Computed values

a dielectric-dependent hybrid+SOC predicts that KTaO3/SrTi0.25Ge0.75O3 on SrTiO3(001) has a valence band offset (first layer relative to the second layer) of -0.412 eV, a computed E_g(first layer) of 3.854 eV and a computed E_g(second layer) of 4.123 eV.

HSE06+SOC predicts that the junction between In0.0625Ga0.9375P0.5625Sb0.4375 and In0.5Al0.3125Ga0.1875P (substrate: GaAs(001)) has a valence band offset (first layer relative to the second layer) of 1.056 eV, a computed E_g(first layer) of 1.262 eV and a computed E_g(second layer) of 2.198 eV.

a dielectric-dependent hybrid+SOC gives the junction between PbZrO3 and BaTi0.25Zr0.75O3 (substrate: PbZrO3(001)) a valence band offset (first layer relative to the second layer) of 0.962 eV, a computed E_g(first layer) of 3.495 eV and a computed E_g(second layer) of 4.289 eV.

HSE06+SOC predicts that In0.4375Ga0.5625As0.3125Sb0.6875/In0.5625Al0.4375Sb on InAs0.5625Sb0.4375(001) (remark: a layer has next to no gap) has a valence band offset (first layer relative to the second layer) of 0.124 eV and a computed E_g(second layer) of 0.916 eV.